Computed values

We ran HSE06+SOC on conduction electrons in anticotunnite Na2S and found that its Seebeck coefficient at 900 K (doping 1e+18 per cm³) is -472 μV/K, its Seebeck coefficient at 900 K (doping 1e+19 per cm³) is -277 μV/K and its Seebeck coefficient at 900 K (doping 1e+20 per cm³) is -110 μV/K.
When free holes in InCdAsS (space group R3m, No. 160) is calculated with r2SCAN+SOC (remark: The undoped crystal's own electrons and holes change the coefficient by 10 μV/K or more up to 10¹⁸ per cm³ at 600 K and up to 10¹⁹ at 900 K, and the second set's often at heavier doping and lower temperature too. Those values, of which some even have their sign reversed, hang on the gap, and on giving electrons and holes the same relaxation time. r2SCAN usually makes a gap too narrow. HSE06 gives these bands a gap of 0.80 eV), the Seebeck coefficient at 900 K (doping 1e+18 per cm³) is -5 μV/K, the Seebeck coefficient at 900 K (doping 1e+19 per cm³) is 377 μV/K, the Seebeck coefficient at 900 K (doping 1e+20 per cm³) is 227 μV/K and the Seebeck coefficient at 900 K (doping 1e+21 per cm³) is 94 μV/K.
When conduction electrons in NaCsS (space group P4/nmm, No. 129) is calculated with HSE06+SOC, the Seebeck coefficient at 900 K (doping 1e+18 per cm³) is -611 μV/K, the Seebeck coefficient at 900 K (doping 1e+19 per cm³) is -414 μV/K, the Seebeck coefficient at 900 K (doping 1e+20 per cm³) is -226 μV/K and the Seebeck coefficient at 900 K (doping 1e+21 per cm³) is -70 μV/K.
We ran r2SCAN+SOC on free holes in Ca2TeO5 (space group C2/c, No. 15) and found that its Seebeck coefficient at 900 K (doping 1e+18 per cm³) is 758 μV/K, its Seebeck coefficient at 900 K (doping 1e+19 per cm³) is 560 μV/K, its Seebeck coefficient at 900 K (doping 1e+20 per cm³) is 363 μV/K and its Seebeck coefficient at 900 K (doping 1e+21 per cm³) is 177 μV/K.
When conduction electrons in ε-Bi2O3 is calculated with r2SCAN+SOC, the Seebeck coefficient at 900 K (doping 1e+18 per cm³) is -628 μV/K, the Seebeck coefficient at 900 K (doping 1e+19 per cm³) is -431 μV/K, the Seebeck coefficient at 900 K (doping 1e+20 per cm³) is -243 μV/K and the Seebeck coefficient at 900 K (doping 1e+21 per cm³) is -98 μV/K.
We ran r2SCAN+SOC on conduction electrons in LiNH11B3 (space group Cc, No. 9) and found that its Seebeck coefficient at 900 K (doping 1e+18 per cm³) is -734 μV/K, its Seebeck coefficient at 900 K (doping 1e+19 per cm³) is -536 μV/K, its Seebeck coefficient at 900 K (doping 1e+20 per cm³) is -339 μV/K and its Seebeck coefficient at 900 K (doping 1e+21 per cm³) is -148 μV/K.
We ran HSE06+SOC on electrons in Ca5(PO4)3F (space group P63/m) and found that its Seebeck coefficient at 900 K (doping 1e+18 per cm³) is -550 μV/K, its Seebeck coefficient at 900 K (doping 1e+19 per cm³) is -353 μV/K and its Seebeck coefficient at 900 K (doping 1e+20 per cm³) is -169 μV/K.
When conduction electrons in Sb3SeS3 (space group P-1, No. 2) is calculated with r2SCAN+SOC (remark: The undoped crystal's own electrons and holes change the coefficient by 10 μV/K or more up to 10²¹ per cm³ at 300 K, up to 10²¹ at 600 K and up to 10²¹ at 900 K, and the second set's often at heavier doping and lower temperature too. Those values, of which some even have their sign reversed, hang on the overlap, and on giving electrons and holes the same relaxation time. r2SCAN can close a real gap. HSE06 gives these bands no gap), the Seebeck coefficient at 900 K (doping 1e+18 per cm³) is -5 μV/K, the Seebeck coefficient at 900 K (doping 1e+19 per cm³) is -5 μV/K, the Seebeck coefficient at 900 K (doping 1e+20 per cm³) is -4 μV/K and the Seebeck coefficient at 900 K (doping 1e+21 per cm³) is 2 μV/K.
We ran r2SCAN+SOC on conduction electrons in Sn3Ba2O8 (space group C2/m, No. 12) and found that its Seebeck coefficient at 900 K (doping 1e+18 per cm³) is -515 μV/K, its Seebeck coefficient at 900 K (doping 1e+19 per cm³) is -319 μV/K and its Seebeck coefficient at 900 K (doping 1e+20 per cm³) is -141 μV/K.
When conduction electrons in C4H7InO5 (space group Cmcm, No. 63) is calculated with HSE06+SOC, the Seebeck coefficient at 900 K (doping 1e+18 per cm³) is -612 μV/K, the Seebeck coefficient at 900 K (doping 1e+19 per cm³) is -414 μV/K, the Seebeck coefficient at 900 K (doping 1e+20 per cm³) is -223 μV/K and the Seebeck coefficient at 900 K (doping 1e+21 per cm³) is -71 μV/K.
We ran r2SCAN+SOC on holes in Sr2(NO3)(OH)3 (space group P-62m) (remark: The holes are so heavy that they may hop rather than move in bands, which the calculation assumes) and found that its Seebeck coefficient at 900 K (doping 1e+18 per cm³) is 890 μV/K, its Seebeck coefficient at 900 K (doping 1e+19 per cm³) is 691 μV/K, its Seebeck coefficient at 900 K (doping 1e+20 per cm³) is 493 μV/K and its Seebeck coefficient at 900 K (doping 1e+21 per cm³) is 295 μV/K.
We ran r2SCAN+SOC on conduction electrons in Al4P6S18 (space group C2, No. 5) and found that its Seebeck coefficient at 900 K (doping 1e+18 per cm³) is -697 μV/K, its Seebeck coefficient at 900 K (doping 1e+19 per cm³) is -498 μV/K, its Seebeck coefficient at 900 K (doping 1e+20 per cm³) is -302 μV/K and its Seebeck coefficient at 900 K (doping 1e+21 per cm³) is -120 μV/K.
When conduction electrons in 2H-WS2 (space group P63/mmc, No. 194) is calculated with HSE06+SOC, the Seebeck coefficient at 900 K (doping 1e+18 per cm³) is -743 μV/K, the Seebeck coefficient at 900 K (doping 1e+19 per cm³) is -545 μV/K, the Seebeck coefficient at 900 K (doping 1e+20 per cm³) is -348 μV/K and the Seebeck coefficient at 900 K (doping 1e+21 per cm³) is -162 μV/K.
We ran r2SCAN+SOC on conduction electrons in CuCsF4 (space group I4/mcm, No. 140) (remark: The electrons are so heavy that they may hop rather than move in bands, which the calculation assumes) and found that its Seebeck coefficient at 900 K (doping 1e+18 per cm³) is -829 μV/K, its Seebeck coefficient at 900 K (doping 1e+19 per cm³) is -630 μV/K, its Seebeck coefficient at 900 K (doping 1e+20 per cm³) is -432 μV/K and its Seebeck coefficient at 900 K (doping 1e+21 per cm³) is -229 μV/K.
When conduction electrons in half-Heusler SnPdZr is calculated with r2SCAN+SOC (remark: The undoped crystal's own electrons and holes change the coefficient by 10 μV/K or more up to 10¹⁸ per cm³ at 600 K and up to 10¹⁹ at 900 K, and the second set's often at heavier doping and lower temperature too. Those values hang on the gap, and on giving electrons and holes the same relaxation time. HSE06 gives these bands a gap of 0.63 eV), the Seebeck coefficient at 900 K (doping 1e+18 per cm³) is -108 μV/K, the Seebeck coefficient at 900 K (doping 1e+19 per cm³) is -250 μV/K, the Seebeck coefficient at 900 K (doping 1e+20 per cm³) is -291 μV/K and the Seebeck coefficient at 900 K (doping 1e+21 per cm³) is -124 μV/K.
When free holes in MgCaGe (space group Pnma, No. 62) is calculated with r2SCAN+SOC (remark: The undoped crystal's own electrons and holes change the coefficient by 10 μV/K or more up to 10¹⁸ per cm³ at 300 K, up to 10¹⁹ at 600 K and up to 10²⁰ at 900 K, and the second set's often at heavier doping and lower temperature too. Those values, of which some even have their sign reversed, hang on the gap, and on giving electrons and holes the same relaxation time. r2SCAN usually makes a gap too narrow. HSE06 gives these bands a gap of 0.27 eV), the Seebeck coefficient at 900 K (doping 1e+18 per cm³) is -22 μV/K, the Seebeck coefficient at 900 K (doping 1e+19 per cm³) is 12 μV/K, the Seebeck coefficient at 900 K (doping 1e+20 per cm³) is 160 μV/K and the Seebeck coefficient at 900 K (doping 1e+21 per cm³) is 95 μV/K.
We ran r2SCAN+SOC on electrons in SnGe7Te8 (space group R3m) (remark: The undoped crystal's own electrons and holes change the coefficient by 10 μV/K or more up to 10¹⁹ per cm³ at 600 K and up to 10¹⁹ at 900 K, and the second set's often at heavier doping and lower temperature too. Those values, of which some even have their sign reversed, hang on the gap, and on giving electrons and holes the same relaxation time. r2SCAN usually makes a gap too narrow. HSE06 gives these bands a gap of 0.53 eV) and found that its Seebeck coefficient at 900 K (doping 1e+18 per cm³) is 41 μV/K, its Seebeck coefficient at 900 K (doping 1e+19 per cm³) is -163 μV/K, its Seebeck coefficient at 900 K (doping 1e+20 per cm³) is -275 μV/K and its Seebeck coefficient at 900 K (doping 1e+21 per cm³) is -159 μV/K.
We ran HSE06+SOC on conduction electrons in Li4BH10N3 (space group I213, No. 199) and found that its Seebeck coefficient at 900 K (doping 1e+18 per cm³) is -576 μV/K, its Seebeck coefficient at 900 K (doping 1e+19 per cm³) is -379 μV/K, its Seebeck coefficient at 900 K (doping 1e+20 per cm³) is -191 μV/K and its Seebeck coefficient at 900 K (doping 1e+21 per cm³) is -34 μV/K.
When free holes in NbBiO4 (space group P-1, No. 2) is calculated with HSE06+SOC, the Seebeck coefficient at 900 K (doping 1e+18 per cm³) is 694 μV/K, the Seebeck coefficient at 900 K (doping 1e+19 per cm³) is 495 μV/K, the Seebeck coefficient at 900 K (doping 1e+20 per cm³) is 297 μV/K and the Seebeck coefficient at 900 K (doping 1e+21 per cm³) is 104 μV/K.
When electrons in MgZnO2 (space group I-42d) is calculated with r2SCAN+SOC, the Seebeck coefficient at 900 K (doping 1e+18 per cm³) is -487 μV/K, the Seebeck coefficient at 900 K (doping 1e+19 per cm³) is -292 μV/K and the Seebeck coefficient at 900 K (doping 1e+20 per cm³) is -121 μV/K.
We ran r2SCAN+SOC on conduction electrons in ZnCaBaSb2 (space group Cmc21, No. 36) (remark: The undoped crystal's own electrons and holes change the coefficient by 10 μV/K or more up to 10¹⁸ per cm³ at 300 K, up to 10¹⁹ at 600 K and up to 10¹⁹ at 900 K, and the second set's often at heavier doping and lower temperature too. Those values hang on the gap, and on giving electrons and holes the same relaxation time. r2SCAN usually makes a gap too narrow. HSE06 gives these bands a gap of 0.36 eV) and found that its Seebeck coefficient at 900 K (doping 1e+18 per cm³) is -48 μV/K, its Seebeck coefficient at 900 K (doping 1e+19 per cm³) is -138 μV/K and its Seebeck coefficient at 900 K (doping 1e+20 per cm³) is -150 μV/K.
We ran r2SCAN+SOC on free holes in tetragonal MgF2 and found that its Seebeck coefficient at 900 K (doping 1e+18 per cm³) is 812 μV/K, its Seebeck coefficient at 900 K (doping 1e+19 per cm³) is 614 μV/K, its Seebeck coefficient at 900 K (doping 1e+20 per cm³) is 417 μV/K and its Seebeck coefficient at 900 K (doping 1e+21 per cm³) is 232 μV/K.
We ran HSE06+SOC on holes in ZrSnF6 (space group P2/c) and found that its Seebeck coefficient at 900 K (doping 1e+18 per cm³) is 742 μV/K, its Seebeck coefficient at 900 K (doping 1e+19 per cm³) is 544 μV/K, its Seebeck coefficient at 900 K (doping 1e+20 per cm³) is 348 μV/K and its Seebeck coefficient at 900 K (doping 1e+21 per cm³) is 167 μV/K.
When conduction electrons in RhBiS (space group P213, No. 198) is calculated with HSE06+SOC, the Seebeck coefficient at 900 K (doping 1e+18 per cm³) is 139 μV/K, the Seebeck coefficient at 900 K (doping 1e+19 per cm³) is -335 μV/K, the Seebeck coefficient at 900 K (doping 1e+20 per cm³) is -382 μV/K and the Seebeck coefficient at 900 K (doping 1e+21 per cm³) is -192 μV/K.
We ran r2SCAN+SOC on conduction electrons in ordered Mg0.25Hg0.25Cd0.5S (space group I-42m, No. 121) and found that its Seebeck coefficient at 900 K (doping 1e+18 per cm³) is -429 μV/K, its Seebeck coefficient at 900 K (doping 1e+19 per cm³) is -238 μV/K and its Seebeck coefficient at 900 K (doping 1e+20 per cm³) is -89 μV/K.
We ran HSE06+SOC on conduction electrons in TcCsO4 (space group Pnma, No. 62) (remark: The electrons are so heavy that they may hop rather than move in bands, which the calculation assumes) and found that its Seebeck coefficient at 900 K (doping 1e+18 per cm³) is -840 μV/K, its Seebeck coefficient at 900 K (doping 1e+19 per cm³) is -642 μV/K, its Seebeck coefficient at 900 K (doping 1e+20 per cm³) is -444 μV/K and its Seebeck coefficient at 900 K (doping 1e+21 per cm³) is -246 μV/K.
When free holes in UCdSr2O6 (space group P21/c, No. 14) is calculated with HSE06+SOC, the Seebeck coefficient at 900 K (doping 1e+18 per cm³) is 792 μV/K, the Seebeck coefficient at 900 K (doping 1e+19 per cm³) is 594 μV/K, the Seebeck coefficient at 900 K (doping 1e+20 per cm³) is 396 μV/K and the Seebeck coefficient at 900 K (doping 1e+21 per cm³) is 200 μV/K.
We ran r2SCAN+SOC on conduction electrons in alpha-KHF2 and found that its Seebeck coefficient at 900 K (doping 1e+18 per cm³) is -565 μV/K, its Seebeck coefficient at 900 K (doping 1e+19 per cm³) is -368 μV/K and its Seebeck coefficient at 900 K (doping 1e+20 per cm³) is -181 μV/K.
When conduction electrons in inverse perovskite InSc3C is calculated with HSE06+SOC, the Seebeck coefficient at 900 K (doping 1e+18 per cm³) is -13 μV/K, the Seebeck coefficient at 900 K (doping 1e+19 per cm³) is -16 μV/K, the Seebeck coefficient at 900 K (doping 1e+20 per cm³) is -34 μV/K and the Seebeck coefficient at 900 K (doping 1e+21 per cm³) is -81 μV/K.
We ran HSE06+SOC on free holes in GaScZn3BaO7 (space group P63mc, No. 186) and found that its Seebeck coefficient at 900 K (doping 1e+18 per cm³) is 838 μV/K, its Seebeck coefficient at 900 K (doping 1e+19 per cm³) is 639 μV/K, its Seebeck coefficient at 900 K (doping 1e+20 per cm³) is 441 μV/K and its Seebeck coefficient at 900 K (doping 1e+21 per cm³) is 242 μV/K.
We ran HSE06+SOC on free holes in ordered Ba1.5Sr0.5Ge (space group Ibam, No. 72) and found that its Seebeck coefficient at 900 K (doping 1e+18 per cm³) is -31 μV/K, its Seebeck coefficient at 900 K (doping 1e+19 per cm³) is 112 μV/K, its Seebeck coefficient at 900 K (doping 1e+20 per cm³) is 216 μV/K and its Seebeck coefficient at 900 K (doping 1e+21 per cm³) is 67 μV/K.
We ran r2SCAN+SOC on electrons in BaSrF4 (space group I41/amd) and found that its Seebeck coefficient at 900 K (doping 1e+18 per cm³) is -554 μV/K, its Seebeck coefficient at 900 K (doping 1e+19 per cm³) is -358 μV/K, its Seebeck coefficient at 900 K (doping 1e+20 per cm³) is -174 μV/K and its Seebeck coefficient at 900 K (doping 1e+21 per cm³) is -70 μV/K.